DFT results

rev-vdW-DF2 predicts that TlOCN (Ima2) has a volume of the conventional unit cell (Z = 4) of 283.7 Å³. r²SCAN+rVV10 predicts that Mg2VI6 (C2/m, #12) has a volume of the conventional unit cell of 605.5 Å³ and a number of formula units Z of 2. r²SCAN+rVV10 predicts that hexagonal lanthanum oxysulfide has a volume of the conventional unit cell (5 atoms) of 98.30 Å³ and a volume per atom of 19.66 Å³. GGA-PBEsol gives FeCo2NiB4 (Amm2, #38) a volume of the conventional unit cell (Z = 2) of 122.6 Å³. PBE+U predicts that Eu3Ir4Zn7 (Immm, #71) has a volume of the conventional unit cell of 570.4 Å³, a number of formula units Z of 2 and a volume per atom of 20.37 Å³. DFT-LDA predicts that boron arsenide (BAs) (P6_3/mmc, #194) has a volume of the conventional unit cell (4 atoms) of 70.10 Å³. GGA-PBE gives SrCa2F6 (P-3m1, #164) a volume of the conventional unit cell of 134.5 Å³ and a number of formula units Z of 1. PET-OMat-S (machine-learned potential) predicts that CsHgSbSe3 (Cmc2_1, #36) has a volume of the conventional unit cell of 820.3 Å³ and a number of atoms in the cell of 24. r²SCAN gives VCrRu2 (P4/mmm, #123) a volume of the conventional unit cell of 53.76 Å³ and a number of atoms in the cell of 4. GGA-PBEsol predicts that In3GaAs3Sb (Pm, #6) has a volume of the conventional unit cell of 226.6 Å³ and a number of formula units Z of 1. GGA-PBEsol predicts that BaSr3Si4N8 (Cm, #8) has a volume of the conventional unit cell (32 atoms) of 448.9 Å³. PET-OMat-S (machine-learned potential) gives B2NAs (P3m1, #156) a volume of the conventional unit cell (4 atoms) of 39.62 Å³.